DFT results

[HSE06+D3] Mg2Ga2S5 (P-3m1): volume of the conventional unit cell = 180.3 Å³, number of atoms in the cell = 9
[r2SCAN+rVV10] RbHgScCl₆ (P3̄1c): volume of the conventional unit cell (18 atoms) = 549.4 Å³, volume per atom = 30.52 Å³